First-principles data

Task: estimate the r²SCAN result for alpha-lithium iodate.
Answer: largest ω$_{LO}$ among the polar modes 840 1/cm

Task: estimate the r²SCAN result for SrYAgSeS2 (space group Cmcm).
Answer: largest ω$_{LO}$ among the polar modes 287 1/cm